First-principles data

Q: What does OFR2 give for NbP₂ScV₂ (I4mm)?
A: The volume of the conventional unit cell is 173.8 Å³ and the number of formula units Z is 2.

Q: What does r2SCAN+rVV10 give for Ba₅Ge₂N₆ (C2/m)?
A: The volume of the conventional unit cell is 527.5 Å³, the number of formula units Z is 2 and the volume per atom is 20.29 Å³.

Q: What does PET-OMat-S (machine-learned potential) give for Fe₂LaSi₂ (I4/mmm)?
A: The volume of the conventional unit cell is 163.2 Å³ and the number of formula units Z is 2.

Q: What does GGA-PBEsol give for Cs₃NbO₉Ta₂ (Cmmm)?
A: The volume of the conventional unit cell is 411.9 Å³ and the number of formula units Z is 2.